Simulation summary

TiTa3O6 (R-3), S substituting for O (4-fold site), 1 in 24 by r²SCAN => substitution energy 3.5 eV
chalcopyrite cadmium germanium phosphide (I-42d, #122), point defect Na_Cd, site fraction 1/10 by MS0 (remark: doubtful: it includes the strain energy of another functional's geometry) => substitution energy 0.8 eV
orthorhombic CuSrO2, point defect Hf_Cu, site fraction 1/8 by r²SCAN => substitution energy -5.0 eV
CoRu3Y2Si4 (P-4m2, #115), point defect Ir_Co, site fraction 1/4 by PET-OMat-S (machine-learned potential) => substitution energy -1.0 eV
CdSnSe2 (P4/mmm, #123), point defect Ga_Cd, site fraction 1/8 by GGA-PBEsol => substitution energy 0.1 eV
TaRhSi (Pnma), V substituting for Ta, 1 in 8 by r²SCAN+SOC (remark: doubtful: it includes the strain energy of another functional's geometry) => substitution energy 0.6 eV
Pt7HfCa2P3 (F222, #22), point defect Co_Pt (site 2 of 4), site fraction 1/14 by TM (remark: doubtful: it includes the strain energy of another functional's geometry) => substitution energy 0.8 eV
NiSi2 (Fm-3m), Pt substituting for Si, 1 in 32 by GGA-PBEsol => substitution energy -1.2 eV